{"compound": "Nb2Mo2C3", "space_group": "C2/m, monoclinic", "system": "spin-orbit: if heavy", "method": "linear response in r2SCAN", "electron-phonon coupling constant λ": 0.69}
{"compound": "TiMoC2", "space_group": "I4_1/amd, tetragonal", "method": "linear response in PBEsol", "electron-phonon coupling constant λ": 1.26}
{"compound": "Ti6PtPb", "space_group": "Pm-3", "method": "linear response in PBEsol", "electron-phonon coupling constant λ": 0.70}
{"compound": "Zr2Nb6MoPb", "space_group": "P4/mmm", "method": "linear response in r2SCAN", "electron-phonon coupling constant λ": 0.98}
{"compound": "ScZr4N4", "space_group": "I4/m, tetragonal", "method": "linear response in r2SCAN", "electron-phonon coupling constant λ": 0.73}